Simulation summary

Within DFT (r2SCAN), Ba2Fe2Ge2N (C2/m) is found to have a single-crystal elastic constant C46 of 5.5 GPa.

Within DFT (r2SCAN), Ba8Sr6Ni (R-3) is found to have a single-crystal elastic constant C11 of 23.1 GPa, a single-crystal elastic constant C12 of 5.9 GPa, a single-crystal elastic constant C13 of 3.5 GPa, a single-crystal elastic constant C33 of 22.0 GPa, a single-crystal elastic constant C44 of 3.9 GPa and a single-crystal elastic constant C14 of -2.2 GPa.

Within r2SCAN+rVV10, YAgMgTe3 (P21/m) is found to have a single-crystal elastic constant C44 of 18.9 GPa, a single-crystal elastic constant C55 of 22.0 GPa, a single-crystal elastic constant C66 of 30.8 GPa, a single-crystal elastic constant C15 of -4.7 GPa, a single-crystal elastic constant C25 of -2.6 GPa and a single-crystal elastic constant C35 of -9.2 GPa.

Within DFT (r2SCAN), BaAgIn2 (Cmcm) is found to have a single-crystal elastic constant C44 of 10.8 GPa, a single-crystal elastic constant C55 of 31.1 GPa and a single-crystal elastic constant C66 of 9.8 GPa.

Sc2RhCu (Fm-3m) was studied in DFT (r2SCAN), where its single-crystal elastic constant C11 equals 170 GPa, its single-crystal elastic constant C12 equals 96.6 GPa and its single-crystal elastic constant C44 equals 47.1 GPa.

Zr2TiNi3PdAs4 (Pm) was studied in DFT (r2SCAN), where its single-crystal elastic constant C46 equals -2.3 GPa.

Within DFT (r2SCAN), Ag2PdCr2S6 (C2/m) is found to have a single-crystal elastic constant C11 of 110 GPa, a single-crystal elastic constant C12 of 30.5 GPa, a single-crystal elastic constant C13 of 39.4 GPa, a single-crystal elastic constant C22 of 103 GPa, a single-crystal elastic constant C23 of 27.8 GPa and a single-crystal elastic constant C33 of 148 GPa.

P4ON6 (Pnnm) was studied in DFT (r2SCAN), where its single-crystal elastic constant C11 equals 181 GPa, its single-crystal elastic constant C12 equals 118 GPa, its single-crystal elastic constant C13 equals 131 GPa, its single-crystal elastic constant C22 equals 281 GPa, its single-crystal elastic constant C23 equals 103 GPa and its single-crystal elastic constant C33 equals 386 GPa.

Within DFT (r2SCAN), chalcopyrite ZnSnN2 (I-42d) is found to have a single-crystal elastic constant C11 of 195 GPa, a single-crystal elastic constant C12 of 127 GPa, a single-crystal elastic constant C13 of 128 GPa, a single-crystal elastic constant C33 of 216 GPa, a single-crystal elastic constant C44 of 104 GPa and a single-crystal elastic constant C66 of 101 GPa.

Within DFT (r2SCAN), EuV2O6 (C2/m) is found to have a single-crystal elastic constant C46 of 22.8 GPa.

Within DFT (r2SCAN), Y6ScIn2 (C2/m) is found to have a single-crystal elastic constant C11 of 79.5 GPa, a single-crystal elastic constant C12 of 33.5 GPa, a single-crystal elastic constant C13 of 32.3 GPa, a single-crystal elastic constant C22 of 85.0 GPa, a single-crystal elastic constant C23 of 37.3 GPa and a single-crystal elastic constant C33 of 82.1 GPa.

Within DFT (r2SCAN), Sr6Nb2O11 (P1) is found to have a single-crystal elastic constant C11 of 149 GPa, a single-crystal elastic constant C12 of 68.2 GPa, a single-crystal elastic constant C13 of 61.3 GPa, a single-crystal elastic constant C22 of 160 GPa, a single-crystal elastic constant C23 of 63.4 GPa and a single-crystal elastic constant C33 of 203 GPa.

Zn7Mo6O24 (P-1) was studied in r2SCAN+U, where its single-crystal elastic constant C44 equals 21.2 GPa, its single-crystal elastic constant C55 equals 24.4 GPa, its single-crystal elastic constant C66 equals 28.6 GPa, its single-crystal elastic constant C14 equals 0.9 GPa, its single-crystal elastic constant C15 equals -10.8 GPa and its single-crystal elastic constant C16 equals -0.5 GPa.

MgTiF6 (R-3) was studied in DFT (r2SCAN), where its single-crystal elastic constant C11 equals 53.3 GPa, its single-crystal elastic constant C12 equals -28.5 GPa, its single-crystal elastic constant C13 equals 14.3 GPa, its single-crystal elastic constant C33 equals 85.6 GPa, its single-crystal elastic constant C44 equals 41.7 GPa and its single-crystal elastic constant C14 equals -19.2 GPa.

Within r2SCAN+rVV10, Cu3TeS (P21/m) is found to have a single-crystal elastic constant C11 of 62.4 GPa, a single-crystal elastic constant C12 of 51.6 GPa, a single-crystal elastic constant C13 of 42.1 GPa, a single-crystal elastic constant C22 of 128 GPa, a single-crystal elastic constant C23 of 39.0 GPa and a single-crystal elastic constant C33 of 65.7 GPa.

Within DFT (r2SCAN), Y3Ru (Pnma) is found to have a single-crystal elastic constant C11 of 102 GPa, a single-crystal elastic constant C12 of 46.5 GPa, a single-crystal elastic constant C13 of 52.0 GPa, a single-crystal elastic constant C22 of 92.5 GPa, a single-crystal elastic constant C23 of 37.5 GPa and a single-crystal elastic constant C33 of 95.7 GPa.

Y3CoAl3Ge2 (P-62m) was studied in DFT (r2SCAN), where its single-crystal elastic constant C11 equals 170 GPa, its single-crystal elastic constant C12 equals 47.7 GPa, its single-crystal elastic constant C13 equals 61.4 GPa, its single-crystal elastic constant C33 equals 195 GPa and its single-crystal elastic constant C44 equals 101 GPa.

Within r2SCAN+rVV10, C14H9ClN2O2S (P-1) is found to have a single-crystal elastic constant C44 of 6.4 GPa, a single-crystal elastic constant C55 of 11.6 GPa, a single-crystal elastic constant C66 of 3.7 GPa, a single-crystal elastic constant C14 of -1.6 GPa, a single-crystal elastic constant C15 of -0.2 GPa and a single-crystal elastic constant C16 of 1.4 GPa.

MgCuAl (Imma) was studied in DFT (r2SCAN), where its single-crystal elastic constant C11 equals 189 GPa, its single-crystal elastic constant C12 equals 26.8 GPa, its single-crystal elastic constant C13 equals 54.8 GPa, its single-crystal elastic constant C22 equals 181 GPa, its single-crystal elastic constant C23 equals 64.5 GPa and its single-crystal elastic constant C33 equals 163 GPa.

Within r2SCAN+rVV10, FeTa2Se5 (Cmcm) is found to have a single-crystal elastic constant C11 of 94.0 GPa, a single-crystal elastic constant C12 of 13.7 GPa, a single-crystal elastic constant C13 of 19.0 GPa, a single-crystal elastic constant C22 of 39.7 GPa, a single-crystal elastic constant C23 of 15.6 GPa and a single-crystal elastic constant C33 of 142 GPa.

ScPd6Al (P4/mmm) was studied in DFT (r2SCAN), where its single-crystal elastic constant C11 equals 208 GPa, its single-crystal elastic constant C12 equals 148 GPa, its single-crystal elastic constant C13 equals 152 GPa, its single-crystal elastic constant C33 equals 207 GPa, its single-crystal elastic constant C44 equals 90.6 GPa and its single-crystal elastic constant C66 equals 83.3 GPa.

Within DFT (r2SCAN), NbMo3B4 (Amm2) is found to have a single-crystal elastic constant C11 of 565 GPa, a single-crystal elastic constant C12 of 186 GPa, a single-crystal elastic constant C13 of 200 GPa, a single-crystal elastic constant C22 of 530 GPa, a single-crystal elastic constant C23 of 197 GPa and a single-crystal elastic constant C33 of 529 GPa.

Within r2SCAN+rVV10, Gd(NO3)(OH)2 (P21) is found to have a single-crystal elastic constant C46 of 2.6 GPa.

CaAg(SO4)2 (P-1) was studied in DFT (r2SCAN), where its single-crystal elastic constant C24 equals -5.7 GPa, its single-crystal elastic constant C25 equals -3.8 GPa, its single-crystal elastic constant C26 equals 6.3 GPa, its single-crystal elastic constant C34 equals -19.9 GPa, its single-crystal elastic constant C35 equals -4.5 GPa and its single-crystal elastic constant C36 equals 6.2 GPa.

Cs2KMoF6 (Fm-3m) was studied in r2SCAN+U, where its single-crystal elastic constant C11 equals 81.0 GPa, its single-crystal elastic constant C12 equals 17.1 GPa and its single-crystal elastic constant C44 equals 12.5 GPa.

Within DFT (r2SCAN), Zr2Co3Ga4 (Fmmm) is found to have a single-crystal elastic constant C44 of 90.9 GPa, a single-crystal elastic constant C55 of 16.5 GPa and a single-crystal elastic constant C66 of 80.2 GPa.

Within DFT (r2SCAN), Na5InO4 (Pmmn) is found to have a single-crystal elastic constant C44 of 37.6 GPa, a single-crystal elastic constant C55 of 17.7 GPa and a single-crystal elastic constant C66 of 16.8 GPa.

CsRbMgF4 (I4mm) was studied in DFT (r2SCAN), where its single-crystal elastic constant C11 equals 79.5 GPa, its single-crystal elastic constant C12 equals 32.4 GPa, its single-crystal elastic constant C13 equals 21.2 GPa, its single-crystal elastic constant C33 equals 52.7 GPa, its single-crystal elastic constant C44 equals 9.8 GPa and its single-crystal elastic constant C66 equals 38.9 GPa.

Within DFT (r2SCAN), Tl2B12H12 (Fm-3) is found to have a single-crystal elastic constant C11 of 22.9 GPa, a single-crystal elastic constant C12 of 11.4 GPa and a single-crystal elastic constant C44 of 4.1 GPa.

Within DFT (r2SCAN), Cr5C2 (C2/c) is found to have a single-crystal elastic constant C11 of 320 GPa, a single-crystal elastic constant C12 of 84.7 GPa, a single-crystal elastic constant C13 of 76.7 GPa, a single-crystal elastic constant C22 of 284 GPa, a single-crystal elastic constant C23 of 91.1 GPa and a single-crystal elastic constant C33 of 445 GPa.

Within DFT (r2SCAN), Ca3ScNi8 (R3m) is found to have a single-crystal elastic constant C11 of 177 GPa, a single-crystal elastic constant C12 of 82.1 GPa, a single-crystal elastic constant C13 of 77.0 GPa, a single-crystal elastic constant C33 of 183 GPa, a single-crystal elastic constant C44 of 40.0 GPa and a single-crystal elastic constant C14 of -8.6 GPa.

Within DFT (r2SCAN), Fe2NiAl3 (Pmmm) is found to have a single-crystal elastic constant C11 of 282 GPa, a single-crystal elastic constant C12 of 75.8 GPa, a single-crystal elastic constant C13 of 97.6 GPa, a single-crystal elastic constant C22 of 206 GPa, a single-crystal elastic constant C23 of 123 GPa and a single-crystal elastic constant C33 of 145 GPa.